Simulation summary

Crystal; Space group; Theory; Result
ZnRuTh2; Fm-3m; r2SCAN meta-GGA; enthalpy of formation -0.2 eV atom⁻¹
RuY2H6; Fm-3m; DFT (PBEsol); cell volume per atom 10 A^3/atom
NaBF4 (sodium tetrafluoroborate); I4_1/a; HSE06 hybrid DFT; computed minimum direct band gap 10.61 eV
Y4CdHg3; Im-3m; DFT (PBEsol); "DOS near E_F (about ±0.4 eV) 0.953 states/eV per atom; isotropic shear modulus μ (Hill approximation) 27.45 GPa; Young's modulus (Voigt–Reuss–Hill average) 73.01 GPa; maximum phonon frequency at Γ (simulation cell) 163.7 cm⁻¹; mixing enthalpy with respect to Pm-3m YCd and Pm-3m YHg 2.360 meV per atom; Poisson's ratio (Hill) 0.330"